First-principles data

formula, symmetry, system, functional, cell volume per atom [Å^3/atom]
SrCuGe3, I4mm, -, PET-OMat-S (machine-learned potential), 20.6
C2H9N4O4As, Cc, at 1.5 GPa, r2SCAN+D3(BJ)-ATM, 8.5